Computed values

With r²SCAN+U, we obtain for Ag2NiF4 [Pbam] a NN Ni–F separation of 1.98 angstrom and a NN Ag–F separation of 2.36 angstrom.
Calculations on orthorhombic Tm5Sb3 [No. 62] with r²SCAN+rVV10 yield a NN Tm–Sb separation of 2.94 angstrom.
Calculations on monoclinic Ag4Ni2F9 [No. 15] with r²SCAN+U yield a NN Ni–F separation of 1.96 angstrom and a NN Ag–F separation of 2.21 angstrom.
Calculations on orthorhombic SrLaON [No. 57] with DFT (r2SCAN) yield a NN La–N separation of 2.44 angstrom, a NN La–O separation of 2.46 angstrom and a NN Sr–O separation of 2.47 angstrom.
Calculations on cubic Rb4KNp3O12 [No. 229] with DFT (r2SCAN) yield a NN Np–O separation of 1.84 angstrom, a NN K–O separation of 2.54 angstrom and a NN Rb–O separation of 3.10 angstrom.
With DFT (r2SCAN), we obtain for hexagonal Zr4AuAlN2 [No. 187] a NN Zr–N separation of 2.26 angstrom, a NN Zr–Au separation of 2.94 angstrom and a NN Zr–Al separation of 2.98 angstrom.
Calculations on tetragonal NiRh4Al3 [No. 123] with DFT (r2SCAN) yield a NN Rh–Al separation of 2.56 angstrom and a NN Ni–Rh separation of 2.57 angstrom.
With DFT (r2SCAN), we obtain for rhombohedral LaMgPd4Ga2 [No. 166] a NN Mg–Pd separation of 2.56 angstrom, a NN Pd–Ga separation of 2.60 angstrom and a NN La–Pd separation of 3.11 angstrom.
With DFT (r2SCAN), we obtain for orthorhombic ordered Hf1.5Zr0.5Co [No. 26] a NN Hf–Co separation of 2.49 angstrom and a NN Zr–Co separation of 2.49 angstrom.
Calculations on orthorhombic ordered Ba0.5Sr0.25Ca0.25 [No. 65] with DFT (r2SCAN) yield a NN Ba–Ca separation of 4.16 angstrom and a Sr–Sr nearest-neighbor distance of 4.18 angstrom.
With DFT (r2SCAN), we obtain for VCrFe6 [Pm-3] a Fe–Fe nearest-neighbor distance of 2.30 angstrom, a NN Cr–Fe separation of 2.57 angstrom and a NN V–Fe separation of 2.58 angstrom.
Calculations on C16H28N6O18P4Zn2 [P-1] with r²SCAN+rVV10 yield a NN H–O separation of 0.98 angstrom, a NN N–H separation of 1.04 angstrom, a NN H–C separation of 1.08 angstrom, a NN C–O separation of 1.25 angstrom, a NN N–C separation of 1.33 angstrom and a NN P–O separation of 1.50 angstrom.